Computed values

When Y<sub>5</sub>AuZn<sub>2</sub> (I4/mcm) is calculated with r2SCAN meta-GGA, the energy above the ground-state hull is 47 meV/atom, the energy of cohesion is 3.79 eV per atom, the density of states at the Fermi level is 0.97 per eV per atom, the unrenormalised electronic heat capacity coefficient is 18.32 mJ/(mol K²), the crystallographic density D<sub>x</sub> is 6.26 g/cm³ and the formation enthalpy with spin-orbit coupling is -0.431 eV per atom.
When Nb3Au2 (I4/mmm) is calculated with r2SCAN meta-GGA, the isochoric heat capacity C<sub>V</sub> at T = 50 K is 43.5 J/(mol K), the isochoric heat capacity C<sub>V</sub> at T = 100 K is 88.0 J/(mol K), the isochoric heat capacity C<sub>V</sub> at T = 200 K is 113.5 J/(mol K), the isochoric heat capacity C<sub>V</sub> at T = 298 K is 119.5 J/(mol K), the isochoric heat capacity C<sub>V</sub> at T = 600 K is 123.5 J/(mol K) and the isochoric heat capacity C<sub>V</sub> at T = 1000 K is 124.0 J/(mol K).
We ran PBEsol+DMFT on SrIrRh (Imma) and found that its linear specific heat coefficient γ is 8.169 mJ/(mol K²).
When Zr<sub>2</sub>Nb<sub>2</sub>CN (P3m1) is calculated with PBEsol+DMFT, the linear specific heat coefficient γ is 10.944 mJ/(mol K²).